Calculated properties

tetragonal La₄ScIn₃ in I4/mmm, No. 139 by DFT (r2SCAN) => partial DOS of La 5d states at EF per eV and La atom 0.94, partial DOS of La 4f states at EF per eV and La atom 0.11, partial DOS of Sc 3d states at EF per eV and Sc atom 1.45, partial DOS of In 5s states at EF per eV and In atom 0.041, partial DOS of In 5p states at EF per eV and In atom 0.37
m-HfO₂, Hf-site Nb next to O-site S by hybrid DFT (HSE06) (remark: some electrons of Nb_Hf–S_O(-2) may be the host's own; a level of Nb_Hf–S_O may be missing) => binding energy of the complex ((Nb_Hf-S_O)′′ formed from Nb_Hf′ + S_O′, energy released on pairing) 0.64 eV